Computed values

We ran DFT (PBEsol) on K5HCl4 (R-3m) and found that its directionally averaged hole effective mass (harmonic mean) is 5.145 m₀.